First-principles data

PBEsol run on Pd₃Al (Pm3̄m) finished: unit-cell volume (Z = 1) = 57.04 Å³, volume per atom = 14.26 Å³
r2SCAN run on SrZrF₆ (Fm3̄m) finished: cell volume V = 697.6 Å³, number of atoms in the cell = 32
optB88-vdW run on Bi2SeTe2 (R3m) finished: volume of the unit cell (hexagonal axes) = 510.2 Å³, number of formula units Z = 3
PBE run on Cu3Au-type Mn₃Ge finished: cell volume V (4 atoms) = 50.72 Å³